RbCuScSe₃ [#63] was studied in r2SCAN+rVV10, where its average Bader charge of Rb equals 0.81 e, its average Bader charge of Cu equals 0.39 e, its average Bader charge of Sc equals 1.78 e and its average Bader charge of Se equals -0.99 e.

Within r²SCAN, La₂AgAu₆ [#164] is found to have an average Bader charge of La of 1.74 e, an average Bader charge of Ag of 0.06 e and an average Bader charge of Au of -0.59 e.

Within r²SCAN, AcNi₃Cu₂ [#191] is found to have an average Bader charge of Ac of 1.59 e, an average Bader charge of Ni of -0.36 e and an average Bader charge of Cu of -0.26 e.

CsH2PO4 [P21/c] was studied in r²SCAN, where its average Bader charge of Cs equals 0.92 e, its average Bader charge of H equals 0.67 e, its average Bader charge of P equals 3.87 e and its average Bader charge of O equals -1.53 e.

Within r²SCAN, K4OsO4 [I4/m] is found to have an average Bader charge of K of 0.82 e, an average Bader charge of Os of 1.51 e and an average Bader charge of O of -1.20 e.

Within r²SCAN, HfTi₅C₃ [#12] is found to have an average Bader charge of Hf of 1.11 e, an average Bader charge of Ti of 1.23 e and an average Bader charge of C of -2.42 e.

Within r2SCAN+rVV10, NaRhCl4 [C2/c] is found to have an average Bader charge of Na of 0.88 e, an average Bader charge of Rh of 1.02 e and an average Bader charge of Cl of -0.48 e.

Within r2SCAN+rVV10, AgMg₂SnSe₄ [#121] is found to have an average Bader charge of Ag of 0.31 e, an average Bader charge of Mg of 1.65 e, an average Bader charge of Sn of 1.06 e and an average Bader charge of Se of -1.17 e.

Within r²SCAN, FePd₅P [#123] is found to have an average Bader charge of Fe of 0.85 e, an average Bader charge of Pd of -0.18 e and an average Bader charge of P of 0.06 e.

Within r²SCAN, Ni₂IrAu [#123] is found to have an average Bader charge of Ni of 0.32 e, an average Bader charge of Ir of -0.32 e and an average Bader charge of Au of -0.32 e.

Within r²SCAN, Pd7InSi2 [I4/mmm] is found to have an average Bader charge of Pd of -0.39 e, an average Bader charge of In of 0.80 e and an average Bader charge of Si of 0.96 e.

NaSO₂ [#13] was studied in r²SCAN, where its average Bader charge of Na equals 0.90 e, its average Bader charge of S equals 1.87 e and its average Bader charge of O equals -1.38 e.

ordered TaW₀.₂Mo₀.₈ [#123] was studied in r²SCAN, where its average Bader charge of Ta equals 0.59 e, its average Bader charge of W equals -0.73 e and its average Bader charge of Mo equals -0.56 e.

C7H9ClN4O [P-1] was studied in r2SCAN+rVV10, where its average Bader charge of C equals 0.74 e, its average Bader charge of H equals 0.24 e, its average Bader charge of O equals -1.26 e, its average Bader charge of N equals -1.33 e and its average Bader charge of Cl equals -0.77 e.

Ti₄Cr₂In₃C₃ [#15] was studied in r²SCAN, where its average Bader charge of Ti equals 1.50 e, its average Bader charge of Cr equals 0.89 e, its average Bader charge of In equals -0.65 e and its average Bader charge of C equals -1.94 e.

Rb₂PbSi₂O₇ [#15] was studied in r²SCAN, where its average Bader charge of Rb equals 0.86 e, its average Bader charge of Pb equals 2.34 e, its average Bader charge of Si equals 3.31 e and its average Bader charge of O equals -1.53 e.

Within r2SCAN+rVV10, La₂YTe₄ [#122] is found to have an average Bader charge of La of 1.61 e, an average Bader charge of Y of 1.78 e and an average Bader charge of Te of -1.25 e.

delafossite CuCoO₂ was studied in r2SCAN+U, where its average Bader charge of Cu equals 0.61 e, its average Bader charge of Co equals 1.50 e and its average Bader charge of O equals -1.05 e.

Within r²SCAN, Sc₃TiCu₂ [#99] is found to have an average Bader charge of Sc of 1.05 e, an average Bader charge of Ti of 0.38 e and an average Bader charge of Cu of -1.77 e.

paraelectric LiNbO₃ [#167] was studied in r²SCAN, where its average Bader charge of Li equals 0.91 e, its average Bader charge of Nb equals 2.92 e and its average Bader charge of O equals -1.28 e.

Within r2SCAN+rVV10, Ba₈Bi₅Sb [#82] is found to have an average Bader charge of Ba of 1.24 e, an average Bader charge of Bi of -1.63 e and an average Bader charge of Sb of -1.75 e.

Within r²SCAN, AgAu₂Sn₂ [#71] is found to have an average Bader charge of Ag of 0.03 e, an average Bader charge of Au of -0.72 e and an average Bader charge of Sn of 0.70 e.

Within r2SCAN+rVV10, KNaPo₅ [#8] is found to have an average Bader charge of K of 0.79 e, an average Bader charge of Na of 0.87 e and an average Bader charge of Po of -0.33 e.

Within r²SCAN, Ti₅O₂ [#15] is found to have an average Bader charge of Ti of 0.60 e and an average Bader charge of O of -1.49 e.

AgBi₂RuO₈ [#65] was studied in r²SCAN, where its average Bader charge of Ag equals 1.13 e, its average Bader charge of Bi equals 2.41 e, its average Bader charge of Ru equals 2.13 e and its average Bader charge of O equals -1.01 e.

Within r²SCAN, Ag₂InF₅ [#62] is found to have an average Bader charge of Ag of 0.80 e, an average Bader charge of In of 2.19 e and an average Bader charge of F of -0.76 e.

Within r2SCAN+rVV10, C₁₈H₂₀Cl₆N₂O₂Pt [#2] is found to have an average Bader charge of N of -1.38 e, an average Bader charge of H of 0.26 e, an average Bader charge of Pt of 1.09 e, an average Bader charge of C of 0.09 e, an average Bader charge of O of -1.21 e and an average Bader charge of Cl of -0.46 e.

Within r2SCAN+rVV10, CsTlZnCl₄ [#11] is found to have an average Bader charge of Cs of 0.88 e, an average Bader charge of Tl of 0.76 e, an average Bader charge of Zn of 1.14 e and an average Bader charge of Cl of -0.70 e.

K₃VMo₃O₁₃·2H₂O [#12] was studied in r²SCAN, where its average Bader charge of K equals 0.90 e, its average Bader charge of V equals 2.29 e, its average Bader charge of Mo equals 2.77 e, its average Bader charge of O equals -1.05 e and its average Bader charge of H equals 0.61 e.

Within r²SCAN, AgNiS₂ [#166] is found to have an average Bader charge of Ag of 0.31 e, an average Bader charge of Ni of 0.80 e and an average Bader charge of S of -0.55 e.

Fe2PdPt [Cmmm] was studied in r²SCAN, where its average Bader charge of Fe equals 0.69 e, its average Bader charge of Pd equals -0.49 e and its average Bader charge of Pt equals -0.88 e.

Within r²SCAN, Na2Hg2IrO6 [C2/m] is found to have an average Bader charge of Na of 0.88 e, an average Bader charge of Hg of 0.93 e, an average Bader charge of Ir of 2.22 e and an average Bader charge of O of -0.98 e.